formula	space group	theory	result
ZrZnTe₂	Amm2	r²SCAN	abs(CQ) for Zr 12.4 MHz; highest ν_NQR(Zr) 3.41 MHz
LaNiF7	P21/c	r2SCAN+U	abs(CQ) for Ni 1.25 MHz; highest ν_NQR(Ni) 0.638 MHz
Y₆Ge₂BiSe₃	C2/m	r2SCAN+rVV10	abs(CQ) for Bi 44.1 MHz; highest ν_NQR(Bi) 7.29 MHz
CrMnNaF₆	P321	r2SCAN+U	abs(CQ) for Mn 8.91 MHz; highest ν_NQR(Mn) 2.52 MHz
Al₃CuRh₂Zr₂Hf	Amm2	r²SCAN	abs(CQ) for Zr 24.7 MHz; highest ν_NQR(Zr) 7.39 MHz; Vzz at the Rh nucleus 16.8 ×10²¹ V/m²; electric field gradient asymmetry η at the rhodium nucleus 0.03; Vzz at the Cu nucleus 3.92 ×10²¹ V/m²; electric field gradient asymmetry η at the copper nucleus 0.06
C₂H₁₀Li₂N₂O₈S₂	C2/c	r2SCAN+rVV10	abs(CQ) for S 3.68 MHz; highest ν_NQR(S) 1.85 MHz
BiSb₂As	R3m	r2SCAN+rVV10	abs(CQ) for As 37.5 MHz; highest ν_NQR(As) 18.8 MHz
SrNi2(PO4)2·2H2O	C2/m	r2SCAN+U	abs(CQ) for Ni 4.68 MHz; highest ν_NQR(Ni) 2.48 MHz; Vzz at the P nucleus 1.44 ×10²¹ V/m²; electric field gradient asymmetry η at the phosphorus nucleus 0.70